Computed values

At the DFT-PBEsol level, Ta4Cr intermetallic (No. 87) shows a unit cell volume (10 atoms) of 164.2 Å³. According to r2SCAN+D3(BJ), C7H5BrS2 (No. 4) has a unit cell volume of 399.5 Å³, a number of formula units Z of 2 and a volume per atom of 13.32 Å³. According to r2SCAN+rVV10, copper(I) tetracyanoborate (No. 215) has a conventional cell volume of 154.9 Å³ and a number of atoms in the cell of 10. At the DFT-PBEsol level, HfTi2SnC4 (hafnium titanium tin carbide) (No. 156) shows a unit cell volume of 112.4 Å³ and a number of formula units Z of 1. At the Tersoff (force field) level, beta-cristobalite silica (No. 122) shows a unit cell volume (Z = 4) of 191.2 Å³ and a volume per atom of 15.94 Å³. At the PET-OMat-S (machine-learned potential) level, Ru5NiAl6 intermetallic (No. 123) shows a unit cell volume (12 atoms) of 160.0 Å³. According to PET-OMat-S (machine-learned potential), CdScPdNi intermetallic (No. 131) has a unit cell volume of 133.0 Å³ and a number of atoms in the cell of 8. At the SevenNet-l3i5 (machine-learned potential) level, Y6In3O2 (yttrium indium oxide) (No. 139) shows a cell volume V (22 atoms) of 557.8 Å³. At the DFT (r2SCAN) level, Sr2ZrSnO6 (strontium zirconium tin oxide) (No. 123) shows a conventional cell volume of 138.8 Å³ and a number of formula units Z of 1. At the DFT (r2SCAN) level, TaNiRuRh (Pmmm) shows a unit cell volume of 54.80 Å³, a number of formula units Z of 1 and a volume per atom of 13.70 Å³. At the SevenNet-0 (machine-learned potential) level, MoTa2VO8 (molybdenum tantalum vanadium oxide) (No. 8) shows a volume of the unit cell (24 atoms) of 333.8 Å³ and a volume per atom of 13.91 Å³. According to DFT-PBEsol, LiAg2F4 (lithium silver fluoride) (No. 227) has a volume of the unit cell of 763.5 Å³, a number of formula units Z of 8 and a volume per atom of 13.63 Å³. At the r2SCAN+U level, LiMnF4 (P21/c) shows a conventional cell volume (12 atoms) of 130.9 Å³. At the PET-OMAD-S (machine-learned potential) level, SiGe2N4 (No. 11) shows a unit cell volume of 164.0 Å³ and a number of formula units Z of 2. According to SevenNet-l3i5 (machine-learned potential), Hg3Te2Cl2 (I213) has a cell volume V of 909.6 Å³, a number of formula units Z of 4 and a volume per atom of 32.49 Å³. According to r2SCAN+rVV10, CaHgO2 (calcium mercury oxide) (No. 166) has a volume of the conventional unit cell (hexagonal axes, Z = 3) of 203.5 Å³ and a volume per atom of 16.96 Å³.